crystal, space group, functional, result
O8SiSnZn4, F-43m, SevenNet-0+D3(BJ) (machine-learned potential), unit cell volume 608.2 Å³; number of formula units Z 4
Pb2SSe3Sn2, P4mm, GGA-PBEsol, unit cell volume 213.8 Å³; number of formula units Z 1; volume per atom 26.72 Å³
TaRuP, Pnma, GGA-PBEsol, unit cell volume 165.4 Å³; number of atoms in the cell 12
La2O5Zr, Pnma, r²SCAN, unit cell volume (Z = 4) 430.4 Å³